First-principles data

Rh₃Ni₇ in C2/m, No. 12 / r²SCAN / slope of ln(magnetic moment) vs. ln(volume): 0.92 / bulk modulus (K): 223 GPa
Ag₂GeS₃ in Cmc2₁, No. 36, temperature: 300 / Boltzmann equation in PET-MAD, on a structure that the potential relaxed and DFT didn't / mean frequency-normalised phonon linewidth at 300 K from MLIP-based Boltzmann transport: 14.80 %
BaTiO3 in Amm2 / r2SCAN with HSE06 band edges (remark: By its imaginary polar vibration the perfect crystal would distort at 0 K, and these numbers are for the undistorted form) / p-type pinning level above the valence band edge: 1.04 eV / E_C − E_F at the n-type dopability limit: -0.67 eV
SnPtO₄ in Cmmm, No. 65 / r²SCAN / C11: 524 GPa / C12: 31.4 GPa / C13: 141 GPa / C22: 406 GPa / C23: 154 GPa / C33: 494 GPa